Within DFT (r2SCAN), HfTi5Fe4 (space group P4/mmm) is found to have a calculated electronic band gap of 0.00 eV. the sulvanite-type copper tantalum telluride (110)/tetragonal bismuth oxyselenide (103) heterojunction was studied in r2SCAN+rVV10 with HSE06 band edges, where its hole barrier from the film into the substrate equals 1.15 eV and its electron barrier from the substrate into the film equals 1.84 eV. Within DFT (r2SCAN), MgZr2N3 (space group Cmmm, #65) is found to have a spectral width of the transparent region above the lowest plasmon frequency of 0.64 eV, a width of the hyperbolic energy window of 0.23 eV, a chroma C* of 27, a CIE 1976 lightness (L*) of 46, an a* value of 27 and a b* value of 1. Within DFT (r2SCAN), Ti6Fe5Ir (space group Cmmm, #65) is found to have a Ti 3d orbital occupancy per atom of 2.9, a barycentre of the filled part of the Ti 3d band referenced to the Fermi energy of -2.22 eV, a Fe 3d orbital occupancy per atom of 6.9, a barycentre of the filled part of the Fe 3d band referenced to the Fermi energy of -1.88 eV, an Ir 5d orbital occupancy per atom of 8.0 and a barycentre of the filled part of the Ir 5d band referenced to the Fermi energy of -3.85 eV. Within r2SCAN+U, Nd2NiMnO6 (space group P21/c) is found to have a G of 85.0 GPa, an elastic modulus of 220 GPa, a Poisson ratio of 0.29, a crystallographic density D_x of 7.23 g/cc, a bulk modulus of 174 GPa and a universal anisotropy index A^U of 0.30. Within PET-OMat-S (machine-learned potential), CGe11Si2 (space group R3m, #160) is found to have an elastic stiffness c44 of 41.90 GPa, a VRH Poisson's ratio of 0.219, an empirical Vickers hardness estimate of 6.845 GPa, an aggregate compressional wave velocity V_P of 5.150 km s⁻¹, an isotropic aggregate V_S of 3.089 km s⁻¹ and a Debye temperature Θ_D from the average sound velocity of 365.1 K. Within DFT (r2SCAN), Ce2FeIr3Si4 (space group P-4m2, #115) is found to have a formation energy per atom of -0.98 eV atom⁻¹. Within DFT (r2SCAN), In2GaSbN4 (space group Amm2, #38) is found to have a mean atomic volume of 14.7 Å^3/atom. Mg vacancy in Y2MgSe4 (space group Fd-3m) was studied in r2SCAN+rVV10 with HSE06 band edges, where its transition level ε(-2/-1) measured from the VBM equals 0.56 eV and its transition level ε(-2/-1) measured down from the CBM equals 1.60 eV. C16H13Br2NO (space group P21/m) was studied in r2SCAN+rVV10, where its energy separation between the two highest valence bands equals 0.09 eV. A vacancy on the Mg sublattice in MgGa2SiAs4 (space group I-42m, #121) (under the most favorable growth conditions for the defect) was studied in r2SCAN with HSE06 band edges, where its formation energy with the Fermi level at midgap equals 1.63 eV. Within DFT (r2SCAN), Zr2TeSe2 (space group C2/c) is found to have a L* value of 62, a colour parameter a* of 1, a CIELAB yellow-blue coordinate b* of -8 and a C*_ab of 8. BaSe2 (barium diselenide) (space group Cm, #8) was studied in r2SCAN+rVV10, where its hull distance equals 145 meV per atom, its E_coh equals 4.04 eV atom⁻¹ and its crystallographic density D_x equals 4.58 g/cc. Experiment gives BaSe2 (ThC2 type, C2/c) a density of 4.94 g/cm³ (X-ray diffraction). Cs2Pt3Se4 (space group Fmmm, #69) was studied in r2SCAN+rVV10, where its bulk elastic modulus equals 28 GPa. Within r2SCAN+rVV10 with HSE06 band edges, the cubic SnF3(110)/cubic TbNiSb(110) heterojunction, coincidence cell 2 (remark: 4f levels left out) is found to have a hole barrier from the film into the substrate of -2.25 eV and an electron barrier from the substrate into the film of 1.27 eV. HfAu2 (space group I4/mmm, #139) was studied in DFT (r2SCAN), where its reflectance dip wavelength equals 630 nm and its R at the reflectance dip equals 42 %.